| compound | symmetry | functional | result |
|---|---|---|---|
| TlAlPSb | P3m1 | PBEsol | unit cell volume 110.0 Å³; number of atoms in the cell 4 |
| CoMgAl$_4$O$_8$ | F$\bar{4}$3m | PET-OMat-S (machine-learned potential) | unit cell volume (Z = 4) 546.4 Å³ |
| MgMn$_4$O$_8$ | Pm | r2SCAN+U | cell volume V 136.6 Å³; number of atoms in the cell 13; volume per atom 10.51 Å³ |
| NdPd3H4 | P4mm | r2SCAN+rVV10 | unit cell volume (8 atoms) 90.16 Å³ |
| HfBePb | Cmcm | r2SCAN+rVV10 | volume of the unit cell (Z = 4) 222.1 Å³ |
| K$_4$Ge(P$_2$S$_6$)$_2$ | C2/c | BEEF-vdW | volume of the unit cell (Z = 4) 2386 Å³; volume per atom 28.41 Å³ |
| CaZn$_2$GaSi | I4mm | r2SCAN | unit cell volume 181.9 Å³; number of atoms in the cell 10 |
| CsLaTa2O7 | P4/mmm | r2SCANh | unit cell volume 172.4 Å³; number of atoms in the cell 11 |
| cubic PbZrO3 | Pm-3m | SCAN | cell volume 71.72 Å³; number of atoms in the cell 5; volume per atom 14.34 Å³ |
| tungsten digermanide | I4/mmm | OFR2 | volume of the unit cell 89.82 Å³; number of formula units Z 2 |
| SrLa$_2$Sn$_9$ | P4/mmm | r2SCAN | volume of the unit cell (12 atoms) 334.4 Å³ |
| Ge$_2$SbGaTe$_5$ | P3m1 | rev-vdW-DF2 | unit cell volume 255.5 Å³; number of atoms in the cell 9; volume per atom 28.39 Å³ |
| InAlPAs | Cm | HSE06 | conventional cell volume 385.7 Å³; number of atoms in the cell 16; volume per atom 24.11 Å³ |
| TlAgHgSe$_3$ | Cm | HSE06 | cell volume 352.9 Å³; number of atoms in the cell 12 |
| trimanganese silicide | Fm$\bar{3}$m | optB88-vdW | volume of the conventional unit cell 177.6 Å³; number of atoms in the cell 16 |
| TiSiCSn | R3m | rev-vdW-DF2 | unit cell volume (hexagonal axes, Z = 3) 195.9 Å³ |
| calcium tungstate | P2/c | r2SCAN | cell volume (12 atoms) 152.5 Å³; volume per atom 12.71 Å³ |
| ordered Rb$_2$Se$_{0.75}$S$_{0.25}$ | Pm$\bar{3}$m | PBE | conventional cell volume 520.6 Å³; number of atoms in the cell 12 |
| anatase-type SnO2 | I41/amd | PET-OMat-S (machine-learned potential) | cell volume V (12 atoms) 170.4 Å³ |
| CaCdPb$_2$ | P4/mmm | r2SCAN | unit cell volume 110.4 Å³; number of atoms in the cell 4 |
| CeOsSi$_3$ | I4mm | r2SCAN | unit cell volume (10 atoms) 175.6 Å³ |
| LuOCl | R-3m | rev-vdW-DF2 | volume of the conventional unit cell (hexagonal axes, Z = 6) 331.6 Å³; volume per atom 18.42 Å³ |
| PbCdTe$_2$ | Fd$\bar{3}$m | PBEsol | unit-cell volume (Z = 16) 1925 Å³; volume per atom 30.08 Å³ |
| Na$_3$MnSnP$_3$ | P$\bar{4}$m2 | r2SCAN | conventional cell volume 340.3 Å³; number of atoms in the cell 16 |